Formula	Space group	Case	Method	Remark	Result
BeGeP2	I-42d	Be vacancy	r²SCAN with HSE06 band edges	further charges may be stable	transition level above valence band (+2/+1) 0.18 eV; transition level below conduction band (+2/+1) 1.43 eV; transition level above valence band (+1/-1) 0.53 eV; transition level below conduction band (+1/-1) 1.09 eV; transition level above valence band (-1/-2) 0.95 eV; transition level below conduction band (-1/-2) 0.67 eV
NbTmBa2O6	Fm-3m, cubic	barium monovacancy	r²SCAN with HSE06 band edges	further charges may be stable	emission width at 300 K (electron capture at charge -1) 0.66 eV
RhNiLa2Si4	Amm2, orthorhombic	-	r²SCAN	-	volume 18.6 Å³/atom
AgIrHfSc	F-43m, cubic	-	PBEsol	without LO-TO splitting	top optical phonon 228 cm-1
Cd4Hg3Te7	C2	Se substituting for Te (site 5 of 7), 1 in 14	M05-2X	-	theoretical widest gap near the Fermi level 2.862 eV; theoretical gap between filled and empty levels 2.862 eV
C40 chromium disilicide	P6222, hexagonal	uniaxial [11-20] strain of -1%	PBEsol+DMFT	-	largest lasting moment of a d shell in the paramagnet 0.053 μB; largest instantaneous moment of a d shell 1.798 μB
ZrPtBa2O6	Fm-3m, cubic	nitrogen at the oxygen position	DD-RSH-CAM	-	transition level above valence band (+1/0) 1.74 eV; transition level below conduction band (+1/0) 2.55 eV; transition level above valence band (0/-1) 2.34 eV; transition level below conduction band (0/-1) 1.95 eV
2H-tungsten diselenide	-	tantalum at the tungsten position	the study of a defect (r²SCAN+rVV10, against HSE06's band edges)	-	defect's formation energy in mid-gap, under the growth that favours it -0.41 eV
NiK6Br8	Fm-3m, cubic	-	r²SCAN+U+rVV10	-	electron density of states mass 4.8 m_e; effective density of conduction states at 300 K 2.7e+20 per cm³; distance to the next conduction band of its spin 0.00 eV; distance to the conduction bottom of the other spin 1.27 eV; hole mass 11 m_e; hole density of states mass 8.8 m_e
rhombohedral TaBiBa2O6	-	-	r²SCAN	-	strongest infrared line 93 cm-1; strongest infrared line's intensity 4399 km/mol; total infrared intensity 16138 km/mol; highest polar longitudinal frequency 641 cm-1
Zn5Pt6Fe	Immm, orthorhombic	-	r²SCAN	-	field gradient Vzz (Fe) -1.27 ×10²¹ V/m²; field gradient's asymmetry (Fe) 0.39
Rh2MgP	Cmcm, orthorhombic	-	r²SCAN, at 300 K with vibrations	-	volume at 300 K with vibrations by r2SCAN 14.41 Å³ per atom
ZnGa2O4	Imma	interstitial O	r²SCAN with HSE06 band edges	further charges may be stable	transition level above valence band (0/-1) 2.54 eV; transition level below conduction band (0/-1) 0.82 eV; transition level above valence band (-1/-2) 2.77 eV; transition level below conduction band (-1/-2) 0.59 eV
Na2HgGeS4	Pmn21	-	r²SCAN	-	volume 25.4 Å³/atom
AgPtSr5	P21/m, monoclinic	-	r²SCAN	-	states at the Fermi level 0.71 per eV per atom
Pt6Ni5Mo	Cmmm, orthorhombic	-	r²SCAN	-	sizes of spin moments (with spin-orbit coupling, Mo) 0.17 μB; sizes of spin moments (with spin-orbit coupling, Pt) 0.17 μB; net spin moment (with spin-orbit coupling) 3.99 μB per formula unit